monoclinic PuCe₂Sb₂N₂ in C2/m
functional: DFT (r2SCAN)
field gradient Vzz (Sb): 24.9 ×10²¹ V/m²
field gradient's asymmetry (Sb): 0.07
quadrupole coupling size (Sb): 327 MHz
highest NQR line (Sb): 98.1 MHz
field gradient Vzz (N): -0.46 ×10²¹ V/m²
field gradient's asymmetry (N): 0.65

tetragonal La₄Ba₂Sb₃O₂ in I4/mmm
functional: r2SCAN+rVV10
field gradient Vzz (Ba): -4.75 ×10²¹ V/m²
field gradient's asymmetry (Ba): 0.00
quadrupole coupling size (Ba): 27.1 MHz
highest NQR line (Ba): 13.6 MHz
field gradient Vzz (La): -11.6 ×10²¹ V/m²
field gradient's asymmetry (La): 0.31

hexagonal PtRhLa in P-6m2
functional: DFT (r2SCAN)
field gradient Vzz (La): -7.42 ×10²¹ V/m²
field gradient's asymmetry (La): 0.00
quadrupole coupling size (La): 36.9 MHz
highest NQR line (La): 7.92 MHz
field gradient's asymmetry (Rh): 0.00

orthorhombic Hf₂CaTeO₈ in Cmmm
functional: DFT (r2SCAN)
field gradient Vzz (Ca): 5.56 ×10²¹ V/m²
field gradient's asymmetry (Ca): 0.40
quadrupole coupling size (Ca): 5.48 MHz
highest NQR line (Ca): 1.16 MHz
field gradient Vzz (Hf): 17.6 ×10²¹ V/m²
field gradient's asymmetry (Hf): 0.28

Sr2IrZn3Sn4 in P-4m2
functional: DFT (r2SCAN)
field gradient Vzz (Sr): -1.41 ×10²¹ V/m²
field gradient's asymmetry (Sr): 0.52
quadrupole coupling size (Sr): 10.4 MHz
highest NQR line (Sr): 1.69 MHz

monoclinic Sr₆P₂NS in P2₁/c
functional: r2SCAN+rVV10
field gradient Vzz (P): -1.87 ×10²¹ V/m²
field gradient's asymmetry (P): 0.60
field gradient Vzz (N): -1.38 ×10²¹ V/m²
field gradient's asymmetry (N): 0.90
quadrupole coupling size (N): 0.684 MHz
highest NQR line (N): 0.667 MHz

orthorhombic Mo₈TaTi₃ in Immm
functional: DFT (r2SCAN)
field gradient Vzz (Ta): -1.96 ×10²¹ V/m²
field gradient's asymmetry (Ta): 0.24
quadrupole coupling size (Ta): 150 MHz
highest NQR line (Ta): 31.9 MHz

RbYMgTe3 in P21/m
functional: r2SCAN+rVV10
field gradient Vzz (Mg): -0.66 ×10²¹ V/m²
field gradient's asymmetry (Mg): 0.68
quadrupole coupling size (Mg): 3.19 MHz
highest NQR line (Mg): 0.889 MHz

hexagonal GaMoNbC in P6₃mc
functional: DFT (r2SCAN)
field gradient Vzz (Nb): 3.73 ×10²¹ V/m²
field gradient's asymmetry (Nb): 0.00
quadrupole coupling size (Nb): 28.9 MHz
highest NQR line (Nb): 4.82 MHz
field gradient Vzz (Mo): -0.60 ×10²¹ V/m²
field gradient's asymmetry (Mo): 0.00

tetragonal Cs₁₀Te₄S in I4/m
functional: r2SCAN+rVV10
field gradient Vzz (Te): 0.68 ×10²¹ V/m²
field gradient's asymmetry (Te): 0.87
field gradient Vzz (S): 0.041 ×10²¹ V/m²
field gradient's asymmetry (S): 0.00
quadrupole coupling size (S): 0.068 MHz
highest NQR line (S): 0.034 MHz

tetragonal In₂AgSe₄ in P-42m
functional: r2SCAN+rVV10
field gradient Vzz (Ag): -1.07 ×10²¹ V/m²
field gradient's asymmetry (Ag): 0.00
field gradient Vzz (In): 4.16 ×10²¹ V/m²
field gradient's asymmetry (In): 0.41
quadrupole coupling size (In): 77.6 MHz
highest NQR line (In): 12.8 MHz

monoclinic MoScAc₂O₆ in P2₁/c
functional: r2SCAN+U
field gradient Vzz (Mo): 0.55 ×10²¹ V/m²
field gradient's asymmetry (Mo): 0.94
quadrupole coupling size (Mo): 0.293 MHz
highest NQR line (Mo): 0.078 MHz

orthorhombic Ca₃SbAs in Pmmn
functional: r2SCAN+rVV10
field gradient Vzz (Sb): -9.46 ×10²¹ V/m²
field gradient's asymmetry (Sb): 0.36
quadrupole coupling size (Sb): 124 MHz
highest NQR line (Sb): 36.4 MHz
field gradient Vzz (As): -2.76 ×10²¹ V/m²
field gradient's asymmetry (As): 0.63

hexagonal Y₅Si₃H in P6₃/mcm
functional: DFT (r2SCAN)
field gradient Vzz (Si): 2.78 ×10²¹ V/m²
field gradient's asymmetry (Si): 0.12
field gradient Vzz (H): 0.07 ×10²¹ V/m²
field gradient's asymmetry (H): 0.00
quadrupole coupling size (H): 0.0048 MHz
highest NQR line (H): 0.0036 MHz

triclinic C₈H₁₀Cl₆Mo₂O₅S in P-1
functional: r2SCAN+rVV10
field gradient Vzz (S): -6.13 ×10²¹ V/m²
field gradient's asymmetry (S): 0.64
quadrupole coupling size (S): 10.3 MHz
highest NQR line (S): 5.48 MHz

tetragonal Bi₂SnIn in P4/mmm
functional: r2SCAN+rVV10
field gradient Vzz (Bi): 9.96 ×10²¹ V/m²
field gradient's asymmetry (Bi): 0.04
quadrupole coupling size (Bi): 102 MHz
highest NQR line (Bi): 16.9 MHz

tetragonal CuPt₄Pd₄ in I4/mmm
functional: DFT (r2SCAN)
field gradient Vzz (Pd): -3.40 ×10²¹ V/m²
field gradient's asymmetry (Pd): 0.70
quadrupole coupling size (Pd): 54.3 MHz
highest NQR line (Pd): 15.1 MHz
field gradient Vzz (Cu): -0.75 ×10²¹ V/m²
field gradient's asymmetry (Cu): 0.00

orthorhombic RhNiLa₂Ge₄ in Amm2
functional: DFT (r2SCAN)
field gradient Vzz (Ni): -2.06 ×10²¹ V/m²
field gradient's asymmetry (Ni): 0.93
quadrupole coupling size (Ni): 8.07 MHz
highest NQR line (Ni): 4.58 MHz
field gradient Vzz (Rh): -2.56 ×10²¹ V/m²
field gradient's asymmetry (Rh): 0.32

orthorhombic Sc₂SbSe in Pmmn
functional: DFT (r2SCAN)
field gradient Vzz (Sc): -2.70 ×10²¹ V/m²
field gradient's asymmetry (Sc): 0.02
quadrupole coupling size (Sc): 14.4 MHz
highest NQR line (Sc): 3.08 MHz
field gradient Vzz (Sb): 1.77 ×10²¹ V/m²
field gradient's asymmetry (Sb): 0.56

triclinic C₁₆H₁₉ClO₂S in P-1
functional: r2SCAN+rVV10
field gradient Vzz (S): -19.2 ×10²¹ V/m²
field gradient's asymmetry (S): 0.34
quadrupole coupling size (S): 32.2 MHz
highest NQR line (S): 16.4 MHz
field gradient Vzz (Cl): 34.9 ×10²¹ V/m²
field gradient's asymmetry (Cl): 0.08

monoclinic MoTl₂RbF₆ in P2₁/c
functional: r2SCAN+U
field gradient Vzz (Mo): 1.82 ×10²¹ V/m²
field gradient's asymmetry (Mo): 0.74
quadrupole coupling size (Mo): 0.970 MHz
highest NQR line (Mo): 0.268 MHz

tetragonal InZn₂Rh₄Ti in P4/mmm
functional: DFT (r2SCAN)
field gradient Vzz (Ti): -0.18 ×10²¹ V/m²
field gradient's asymmetry (Ti): 0.00
quadrupole coupling size (Ti): 1.05 MHz
highest NQR line (Ti): 0.225 MHz
field gradient Vzz (Rh): -3.15 ×10²¹ V/m²
field gradient's asymmetry (Rh): 0.50

tetragonal PdCu₂Si in I-4m2
functional: DFT (r2SCAN)
field gradient Vzz (Pd): 1.01 ×10²¹ V/m²
field gradient's asymmetry (Pd): 0.00
quadrupole coupling size (Pd): 16.2 MHz
highest NQR line (Pd): 4.85 MHz
field gradient Vzz (Si): -0.60 ×10²¹ V/m²
field gradient's asymmetry (Si): 0.00

tetragonal Bi₃SnRh₄Sr₂ in P-4m2
functional: DFT (r2SCAN)
field gradient Vzz (Sr): -0.83 ×10²¹ V/m²
field gradient's asymmetry (Sr): 0.26
quadrupole coupling size (Sr): 6.14 MHz
highest NQR line (Sr): 1.02 MHz
field gradient Vzz (Sn): -13.3 ×10²¹ V/m²
field gradient's asymmetry (Sn): 0.00

Bi2Cu2InO4Te2 in I4/mmm
functional: r2SCAN+rVV10
field gradient Vzz (Bi): -27.1 ×10²¹ V/m²
field gradient's asymmetry (Bi): 0.00
quadrupole coupling size (Bi): 276 MHz
highest NQR line (Bi): 46.1 MHz
field gradient Vzz (Cu): 0.52 ×10²¹ V/m²
field gradient's asymmetry (Cu): 0.00

monoclinic C₁₃H₁₃CuN₃O₃ in P2₁
functional: r2SCAN+rVV10
field gradient Vzz (Cu): -14.0 ×10²¹ V/m²
field gradient's asymmetry (Cu): 0.22
quadrupole coupling size (Cu): 74.3 MHz
highest NQR line (Cu): 37.4 MHz

Y4SbAsSe2 in P2/m
functional: r2SCAN+rVV10
field gradient Vzz (Sb): 1.58 ×10²¹ V/m²
field gradient's asymmetry (Sb): 0.02
quadrupole coupling size (Sb): 20.7 MHz
highest NQR line (Sb): 6.20 MHz
field gradient Vzz (As): 1.57 ×10²¹ V/m²
field gradient's asymmetry (As): 0.31

hexagonal CrPdS₂ in P6₃/mmc
functional: DFT (r2SCAN)
field gradient Vzz (Cr): -0.68 ×10²¹ V/m²
field gradient's asymmetry (Cr): 0.26
quadrupole coupling size (Cr): 2.47 MHz
highest NQR line (Cr): 1.25 MHz
field gradient Vzz (S): -1.49 ×10²¹ V/m²
field gradient's asymmetry (S): 0.02

trigonal Ga₂Hf₄CN in P-3m1
functional: DFT (r2SCAN)
field gradient Vzz (N): -0.44 ×10²¹ V/m²
field gradient's asymmetry (N): 0.00
quadrupole coupling size (N): 0.218 MHz
highest NQR line (N): 0.163 MHz

monoclinic Sn₄SrK₂ in C2/c
functional: DFT (r2SCAN)
field gradient Vzz (K): 2.41 ×10²¹ V/m²
field gradient's asymmetry (K): 0.64
quadrupole coupling size (K): 3.52 MHz
highest NQR line (K): 1.87 MHz
field gradient Vzz (Sr): -1.00 ×10²¹ V/m²
field gradient's asymmetry (Sr): 0.56

monoclinic C₂HAgN₄O₂ in P2₁/c
functional: r2SCAN+rVV10
field gradient Vzz (Ag): 19.8 ×10²¹ V/m²
field gradient's asymmetry (Ag): 0.43
field gradient Vzz (H): 2.83 ×10²¹ V/m²
field gradient's asymmetry (H): 0.08
quadrupole coupling size (H): 0.195 MHz
highest NQR line (H): 0.150 MHz

triclinic PdB₂S₄O₁₆ in P-1
functional: r2SCAN+rVV10
field gradient Vzz (B): 0.185 ×10²¹ V/m²
field gradient's asymmetry (B): 0.73
quadrupole coupling size (B): 0.182 MHz
highest NQR line (B): 0.099 MHz